With revTPSS, we obtain for XA-type Fe2CoSi a spin moment of Fe of 2.65 μB and a spin moment of Co of 1.08 μB. Calculations on barium copper phosphide (Ba3Cu2P4) (C2/m, No. 12) with r²SCAN yield a states at the Fermi level per eV per atom of its element (Ba 5d) of 0.75, a states at the Fermi level per eV per atom of its element (Cu 3d) of 0.052 and a states at the Fermi level per eV per atom of its element (P 3p) of 0.14. Calculations on the junction between BaxSr1−xZrO3 (x = 0.5) and BaxCa1−xHfO3 (x = 0.5), pseudomorphic on Ba0.5Sr0.5ZrO3(001) with a dielectric-dependent hybrid + spin-orbit coupling (remark: this method failed a lab check: barrier for electrons) yield an electron barrier from the first layer into the second of 0.487 eV. With r²SCAN, we obtain for ordered Sr0.25Ca0.75Mg2 (R3m, No. 160) a wavelength (dip in reflectance) of 440 nm and a reflectance (dip in reflectance) of 52 %.